* CaAl2SiSn in P3m1: DFT (PBEsol) conventional cell volume 115.0 Å³, number of atoms in the cell 5
* yttrium scandium nitride YSc4N5 in C2/m: DFT (PBE) conventional cell volume (Z = 2) 243.1 Å³
* Li-Ag-Sn compound Li2AgSn in F-43m: PET-OMAD-S (machine-learned potential) conventional cell volume 272.0 Å³, number of formula units Z 4
* HfPt2Se6 in C2/m: PBE+D3(BJ) conventional cell volume 394.7 Å³, number of formula units Z 2
* barium strontium chloride Ba2SrCl6 in P-62m: DFT (PBEsol) conventional cell volume (Z = 1) 240.2 Å³
* dirubidium peroxide in Immm: r2SCAN meta-GGA conventional cell volume (Z = 2) 177.3 Å³, volume per atom 22.16 Å³
* c-trizirconium tetranitride: r2SCAN meta-GGA conventional cell volume (Z = 4) 311.1 Å³
* Ag2PdSn in Amm2: DFT (PBEsol) conventional cell volume (8 atoms) 142.2 Å³